GeAsSe [Pnna, orthorhombic] (wavelength: 355, thickness: 2000, diameter: 50, bias: 3, gap: HSE06, bands: semilocal) was studied in AMSET (on r2SCAN's bands), where its mobility of electrons in the photodiode equals 73.8 cm²/(V s) and its mobility of holes in the photodiode equals 9.5 cm²/(V s).
Within AMSET (on r2SCAN's bands), scheelite-type BaMoO4 [I41/a] is found to have a mobility of electrons in the photodiode of 1.5 cm²/(V s) and a mobility of holes in the photodiode of 0.9 cm²/(V s).